Computed values

At the r2SCAN level, LaNb7O19 (P321) shows a magnetic moment per formula unit of 0.00 μB.

According to r2SCAN+rVV10, HfSnSe3 (Pnma) has a total magnetic moment per formula unit of 0.00 μB.

According to vdW-DF-cx, GeAs2Se4 (R-3m) has a total magnetic moment of 0.00 μB/formula unit.

At the r2SCAN level, YNpO4 (R-3m) shows a net moment per formula unit of 0.00 μB.

According to PBEsol, Al5MnTi2 (P4/mmm) has a total magnetization of 0.00 μB per formula unit.

According to r2SCAN, AlGaF6 (R-3) has a magnetic moment per formula unit of 0.00 μB.

At the r2SCAN level, Ca2AgGa7 (P-4m2) shows a total magnetic moment of 0.00 μB/formula unit.

At the r2SCAN level, Zn2Pt2LaBa2CsC12 (P-3m1) shows a net moment per formula unit of 0.00 μB.

According to r2SCAN, AlSrLiAs2 (P2/m) has a total magnetic moment per formula unit of 0.00 μB.

At the r2SCAN level, Al2GeSe (I-42d) shows a total magnetization of 0.00 μB per formula unit.

At the r2SCAN+U level, RuNi2Na3O6 (Fddd) shows a total magnetic moment per formula unit of 0.00 μB.

According to HISS, Ti4Y3GdO12 (Pm) (remark: not the ground state) has a M_tot per f.u. of 11.0 Bohr magnetons.

According to MS2, delta3-MoN has a total spin moment per formula unit of 0.00 μB.

At the r2SCAN+rVV10 level, Zr2CBi2 (R-3m) shows a total magnetic moment of 0.00 μB/formula unit.

At the r2SCAN+rVV10 level, Ba8O7 (P4/mmm) shows a magnetic moment per formula unit of 0.00 μB.

According to r2SCAN+D4, ScO(IO3) (Pnma) has a net magnetic moment of 0.00 μB/formula unit.

At the r2SCAN level, Mn3Se2S4 (Pbca) shows a M_tot per f.u. of 0.00 Bohr magnetons.

At the r2SCAN level, WNb2O3 (P4/mmm) shows a total spin moment per formula unit of 0.00 μB.

According to PBEsol, TaCoNi2O6 (R3) (remark: another spin order may be lower) has a total magnetization of 4.00 μB per formula unit.

At the HSEsol level, SnZn8Cd4Mg3Se16 (Pm) shows a M_tot per f.u. of 0.00 Bohr magnetons.

According to r2SCAN+rVV10, TlPuGeS4 (P-1) has a total magnetic moment of 5.00 μB per formula unit.

According to r2SCAN+rVV10, ScKO2 (P63/mmc) has a total spin moment of 0.00 μB per formula unit.

At the PBEsol level, Np4As3P (Im-3m) (remark: another spin order may be lower) shows a total magnetic moment of 15.59 μB per formula unit.

At the r2SCAN level, Zn2(OH)4·3H2O (C2) shows a magnetic moment of 0.00 μB/formula unit.

At the r2SCANh level, PbTeO3 (R3m) shows a magnetic moment per formula unit of 0.00 μB.

According to r2SCAN, Sr3Ga3Ge2TaO14 (P321) has a magnetic moment of 0.00 μB/formula unit.

According to rVV10, Na2OsCl6 (R-3) (remark: other calculations of this phase find no net moment) has a magnetic moment of 2.00 μB/formula unit.

According to PBE, CoMnF4 (Cmm2) has a magnetic moment per formula unit of 0.00 μB.

According to r2SCAN+rVV10, NpTl2GeSe4 (P2/m) has a total spin moment of 0.00 μB per formula unit.

At the GAM level, Co7Mo (Pmmm) (remark: another spin order may be lower) shows a total magnetization of 11.78 μB per formula unit.

At the r2SCAN+rVV10 level, CdNi3Ge4O8 (Pm) (remark: not the ground state) shows a net magnetic moment of 6.01 μB per formula unit.

According to HSEsol, antiperovskite Mg3AsN (Pm-3m) has a magnetic moment of 0.00 μB/formula unit.